First-principles data

When Li2SeO3 (P-1) is calculated with r2SCAN+rVV10, the hole mass (at 18° from [011]) is 2.8 m_e, the hole mass (at 11° from [1−11]) is 3.1 m_e and the hole mass (at 26° from [10−1]) is 4.9 m_e. When K₃Tl₂GaBr₆ (C2/m) is calculated with r2SCAN+rVV10, the hole mass (along b) is 5.0 m_e, the hole mass (at 2° from [10−1]) is 5.0 m_e and the hole mass (at 24° from the normal to the ab plane) is 11 m_e. We ran r2SCAN+rVV10 on RbKGeSeS₂ (C2/m) and found that its hole mass (along b) is 1.1 m_e, its hole mass (at 15° from the normal to the ab plane) is 2.1 m_e and its hole mass (at 15° from a) is 6.8 m_e. When CrVW₂O₈ (Cmmm) is calculated with r2SCAN+U, the hole mass (along a) is 0.72 m_e, the hole mass (along b) is 2.8 m_e and the hole mass (along c) is 3.2 m_e. When SrLaAgTeS₂ (Cmcm) is calculated with r2SCAN+rVV10, the hole mass (along a) is 0.24 m_e, the hole mass (along c) is 1.8 m_e and the hole mass (along b) is 12 m_e. We ran r²SCAN on CaMg5As4 (P-3m1) and found that its hole mass (in the ab plane) is 1.2 m_e and its hole mass (along c) is 0.15 m_e. When CsBa₂PaS₅ (Immm) is calculated with r2SCAN+rVV10, the hole mass (along b) is 0.64 m_e, the hole mass (along c) is 7.8 m_e and the hole mass (along a) is 11 m_e. We ran r2SCAN+rVV10 on C2H4N4O2S2 (P21/c) and found that its hole mass (along b) is 6.1 m_e, its hole mass (along [10−1]) is 11 m_e and its hole mass (at 20° from the normal to the bc plane) is 39 m_e. When LiAgPb₂Br₆ (R3) is calculated with r2SCAN+rVV10, the hole mass (in the ab plane) is 5.3 m_e and the hole mass (along c) is 3.6 m_e. When MnSnO4 (Cmmm) is calculated with r2SCAN+U, the hole mass (along b) is 1.6 m_e, the hole mass (along c) is 1.9 m_e and the hole mass (along a) is 1.9 m_e. When Ba₂ScO₃F (I4mm) is calculated with r²SCAN, the hole mass (in the ab plane) is 1.6 m_e. When Cs₂NpS₂Cl₂ (I4/mmm) is calculated with r2SCAN+rVV10, the hole mass (in the ab plane) is 0.99 m_e.